First-principles data

CrRuIr6 in P4/mmm was studied in r2SCAN meta-GGA, where its sizes of spin moments (with spin-orbit coupling, Cr) equals 2.58 μB and its sizes of spin moments (with spin-orbit coupling, Ru) equals 0.26 μB.